cubic cobalt iron silicide (Co$_2$FeSi) (Fm$\bar{3}$m, #225) was studied in r²SCAN, where its unit cell volume (Z = 4) equals 175.2 Å³. Within PBEsol, hexagonal titanium telluride (Ti$_2$Te) (P6$_3$/mmc, #194) is found to have a unit cell volume of 116.5 Å³, a number of formula units Z of 2 and a volume per atom of 19.42 Å³. orthorhombic nickel platinum titanium silicide (NiPt$_3$TiSi$_3$) (Cmm2, #35) was studied in PET-OMat-S (machine-learned potential), where its unit cell volume (Z = 2) equals 227.0 Å³ and its volume per atom equals 14.19 Å³. Within LDA, half-Heusler TiPdGe is found to have a unit cell volume (12 atoms) of 198.4 Å³ and a volume per atom of 16.54 Å³. Within N12, AlCo2Ni (P4/mmm) is found to have a unit cell volume of 43.99 Å³, a number of formula units Z of 1 and a volume per atom of 11.00 Å³. Within r²SCAN+U, triclinic magnesium rhodium tungsten oxide (Mg$_3$RhW$_4$O$_{16}$) (P$\bar{1}$, #2) is found to have a unit cell volume of 529.4 Å³ and a number of atoms in the cell of 48. Within r²SCAN, monoclinic intermetallic Ba$_4$PdSn (C2/c, #15) is found to have a unit cell volume of 1062 Å³, a number of formula units Z of 4 and a volume per atom of 44.27 Å³. orthorhombic C$_8$H$_4$Cr$_2$Te$_8$P$_2$ (Cmce, #64) was studied in rVV10, where its unit cell volume (96 atoms) equals 2039 Å³ and its volume per atom equals 21.24 Å³.